{"compound": "ZnIn2GeAs4", "space_group": "I-42m", "method": "PBEsol0", "volume of the unit cell (Z = 2) [Å³]": 393.6, "volume per atom [Å³]": 24.60}
{"compound": "RbOsF₆", "space_group": "R-3m", "method": "hybrid DFT (HSE06)", "volume of the unit cell (hexagonal axes, 24 atoms) [Å³]": 424.8}
{"compound": "CsPbHoBr₆", "space_group": "P312", "method": "r2SCAN+rVV10", "volume of the unit cell [Å³]": 371.0, "number of formula units Z": 1}
{"compound": "Ti2O3", "space_group": "R-3c", "method": "SevenNet-l3i5 (machine-learned potential)", "volume of the unit cell (hexagonal axes) [Å³]": 316.5, "number of atoms in the cell": 30, "volume per atom [Å³]": 10.55}